First-principles data

Formula, Symmetry, System, Theory, S at carrier concentration 1e+18 cm⁻³ and T = 300 K [μV K⁻¹], S at carrier concentration 1e+19 cm⁻³ and T = 300 K [μV K⁻¹], S at carrier concentration 1e+20 cm⁻³ and T = 300 K [μV K⁻¹], S at carrier concentration 1e+21 cm⁻³ and T = 300 K [μV K⁻¹]
LiCaMgSiN3, C2/m, electrons, r2SCAN+SOC, -572, -374, -184, -56